Calculated properties

Ba4Hg2BiAsSb2 (Pm) | PET-OMAD-S (machine-learned potential) | formation energy -0.8 eV per atom